Calculated properties

When Bi1 Ca2 Cd2 K4 Sb3 in Fmm2 is calculated with LDA, the conventional cell volume (Z = 4) is 1557 Å³. We ran r²SCAN on Cu2 Ga1 In1 S4 in I-42m and found that its conventional cell volume is 317.1 Å³, its number of formula units Z is 2 and its volume per atom is 19.82 Å³. When Bi1 K1 S1 Se1 in R3m is calculated with r²SCAN, the conventional cell volume (hexagonal axes, 12 atoms) is 346.7 Å³ and the volume per atom is 28.89 Å³. We ran r²SCAN+rVV10 on GaZr2Te4 in P2/m and found that its conventional cell volume is 215.5 Å³ and its number of formula units Z is 1. When Lu1 O4 W1 in P2/c is calculated with r²SCANh, the conventional cell volume (Z = 2) is 140.3 Å³. When MgPt2 in Fd-3m is calculated with LDA, the conventional cell volume (Z = 8) is 399.8 Å³. When 2H-copper indium oxide in P63/mmc is calculated with GGA-PBEsol, the conventional cell volume is 109.2 Å³ and the number of atoms in the cell is 8. We ran GGA-PBEsol on indium(III) telluride in P21/m and found that its conventional cell volume is 322.1 Å³ and its number of atoms in the cell is 10. When C28H24Cu2N6O12 in P-1 is calculated with r²SCAN+rVV10, the conventional cell volume (Z = 1) is 668.2 Å³. We ran PET-MAD-S 1.6 (machine-learned potential) on Ge4 Mo1 Ti1 in F222 and found that its conventional cell volume (Z = 4) is 365.4 Å³ and its volume per atom is 15.23 Å³. We ran r²SCAN on Ge2 Hf2 Nb1 in P4/mbm and found that its conventional cell volume is 180.1 Å³ and its number of atoms in the cell is 10. When potassium triniobate in Cmcm is calculated with r²SCAN+D4, the conventional cell volume (Z = 4) is 719.5 Å³. We ran MACE-MPA-0 (machine-learned potential) on B2 Co1 Ni1 in C2/m and found that its conventional cell volume (16 atoms) is 126.3 Å³ and its volume per atom is 7.892 Å³. We ran r²SCAN+rVV10 on Br3 Cl1 Sr2 in Pn-3m and found that its conventional cell volume is 382.8 Å³ and its number of formula units Z is 2. We ran RPBE on C15 CaPt2 in Fd-3m and found that its conventional cell volume (Z = 8) is 468.7 Å³. We ran MACE-MPA-0 (machine-learned potential) on In1 Pt1 Si1 in P4/nmm and found that its conventional cell volume (Z = 2) is 114.7 Å³. We ran GGA-PBEsol on tin in P63/mmc and found that its conventional cell volume (8 atoms) is 278.7 Å³ and its volume per atom is 34.84 Å³. When Hf4 N10 Sc2 Ta1 Ti1 in Cm is calculated with r²SCAN, the conventional cell volume (36 atoms) is 417.6 Å³. We ran r²SCAN on Ge1 H1 Sc1 in I41/amd and found that its conventional cell volume (24 atoms) is 315.8 Å³. When TiMnIrSn in F-43m is calculated with r²SCAN+rVV10, the conventional cell volume is 235.6 Å³, the number of atoms in the cell is 16 and the volume per atom is 14.73 Å³. When Au1 Ca4 N2 Sn1 in Amm2 is calculated with r²SCAN, the conventional cell volume (Z = 2) is 335.6 Å³ and the volume per atom is 20.97 Å³. When F5 Fr2 Pd1 in P4/mmm is calculated with r²SCAN, the conventional cell volume (Z = 1) is 187.0 Å³. We ran r²SCANh on Ga13 In14 P27 Sn2 in Pm and found that its conventional cell volume is 1303 Å³ and its number of formula units Z is 1. When Ni5 Pd12 Pt1 in C2/m is calculated with r²SCAN, the conventional cell volume (36 atoms) is 505.1 Å³.